Ni3Sb in P6_3/mmc, at 10 GPa; PBEsol+DMFT; linear specific heat coefficient γ 10.340 mJ/(mol K²)